First-principles data

At the r2SCAN with HSE06 band edges level, SrMoO4 (strontium molybdenum oxide) [P2_1/c] shows a p-type pinning level above the valence band edge of 2.07 eV.